First-principles data

- AlN(10-10)–Au interface: DFT-r2SCAN interface energy 1.89 J/m²
- CdS(0001)–ZrSi interface: DFT-r2SCAN interface energy -0.47 J/m²
- ErAs on Si(110): DFT-r2SCAN interface energy 1.19 J/m²
- Cd2SeTe(001)–Zr interface: DFT-r2SCAN interface energy -0.848 J/m²
- SiGe(100)–Rh interface: DFT-r2SCAN interface energy -2.77 J/m²
- Si(110)–ScRu interface: DFT-r2SCAN interface energy -0.42 J/m²
- Ge(100)–Hf2Ni interface: DFT-r2SCAN interface energy 0.08 J/m²
- 4H-SiC(0001)–Au3In interface: DFT-r2SCAN interface energy 1.41 J/m²